Computed values

PBEsol+DMFT predicts that SrMg2Rh2 (space group P4/mbm) has a Sommerfeld coefficient γ of 3.180 mJ/(mol K²). PBEsol+DMFT predicts that B11 AuTi (space group P4/nmm) has a Sommerfeld coefficient γ of 2.944 mJ/(mol K²). PBEsol+DMFT gives GaNiRuSi (space group Pmmm) a Sommerfeld coefficient γ of 5.352 mJ/(mol K²). PBEsol+DMFT predicts that Al<sub>5</sub>MoRh<sub>4</sub> (space group P4/mmm) has a Sommerfeld coefficient γ of 15.89 mJ/(mol K²). PBEsol+DMFT gives AlCoPtTi (space group F222) a Sommerfeld coefficient γ of 5.368 mJ/(mol K²). PBEsol+DMFT gives In<sub>2</sub>Ni<sub>5</sub>Sn (space group Cmmm) a Sommerfeld coefficient γ of 13.984 mJ/(mol K²). PBEsol+DMFT predicts that Al<sub>2</sub>Co<sub>2</sub>Ni<sub>3</sub> (space group C2/m) has a Sommerfeld coefficient γ of 45.696 mJ/(mol K²). PBEsol+DMFT gives Al<sub>3</sub>Ni<sub>5</sub> (space group P3m1) a Sommerfeld coefficient γ of 45.976 mJ/(mol K²). PBEsol+DMFT gives Cr<sub>3</sub>Ge (space group Fm-3m) a Sommerfeld coefficient γ of 16.040 mJ/(mol K²). PBEsol+DMFT gives TiPd2Zn (space group I4/mmm) a Sommerfeld coefficient γ of 5.240 mJ/(mol K²). PBEsol+DMFT gives PdSe<sub>2</sub> (space group C2/m) a Sommerfeld coefficient γ of 3.114 mJ/(mol K²). PBEsol+DMFT gives CoHfRuSi (space group F-43m) a Sommerfeld coefficient γ of 19.172 mJ/(mol K²). PBEsol+DMFT predicts that FeNi3B4 (space group Pmm2) has a Sommerfeld coefficient γ of 27.616 mJ/(mol K²). PBEsol+DMFT predicts that the AlCoCu<sub>5</sub> (100) surface (space group I4mm) (5.2 Å thick) has a Sommerfeld coefficient γ of 41.139 mJ/(mol K²). PBEsol+DMFT predicts that Mn<sub>2</sub>N<sub>3</sub>Sr (space group Cmcm) ((010) in-plane biaxial strain of -2.25%) has a Sommerfeld coefficient γ of 19.788 mJ/(mol K²). PBEsol+DMFT predicts that AuFeY<sub>2</sub> (space group P4/mmm) has a Sommerfeld coefficient γ of 13.436 mJ/(mol K²).